Crystal & Symmetry & Method & Result \\
\hline
Fe3Co8Pd & P2/m & PET-OMat-S (machine-learned potential) & unit-cell volume (12 atoms) 137.9 Å³ \\
Ag3In & P-3m1 & GGA-PBEsol & unit-cell volume 72.66 Å³; number of atoms in the cell 4; volume per atom 18.16 Å³ \\
Li18BeCl20 & P-42m & r²SCAN & unit-cell volume (39 atoms) 802.2 Å³; volume per atom 20.57 Å³ \\
Cs3Pa3ZrTe8 & R-3m & r2SCAN+rVV10 & unit-cell volume (hexagonal axes) 1811 Å³; number of atoms in the cell 45 \\
tolovkite (IrSbS) & P213 & r²SCAN & unit-cell volume 224.0 Å³; number of formula units Z 4; volume per atom 18.67 Å³ \\
RhPt3 & Pm-3m & SevenNet-0 (machine-learned potential) & unit-cell volume (4 atoms) 61.44 Å³ \\
Ti4As5 & I4/m & r2SCAN+SOC & unit-cell volume 335.0 Å³; number of atoms in the cell 18 \\
Al4Te2SeS & P31m & PET-MAD-S 1.6+D3(BJ) (machine-learned potential) & unit-cell volume (24 atoms) 654.3 Å³ \\